Simulation summary

With DFT (r2SCAN), we obtain for orthorhombic Y<sub>3</sub>IrIn [Fmmm, orthorhombic] a density of 7.41 g/cm^3.